{"formula": "In6NiSr", "sg": "P4/mmm", "xc": "DFT-r2SCAN", "optical absorption per unit volume of a small spherical particle in water between 400 and 700 nm [μm²/μm³]": 12, "optical absorption per unit volume of a small spherical particle in water between 700 and 1350 nm [μm²/μm³]": 5.3}
{"formula": "Pt3ThSi", "sg": "I4mm", "xc": "DFT-r2SCAN", "optical absorption per unit volume of a small spherical particle in water between 400 and 700 nm [μm²/μm³]": 13, "optical absorption per unit volume of a small spherical particle in water between 700 and 1350 nm [μm²/μm³]": 5.2}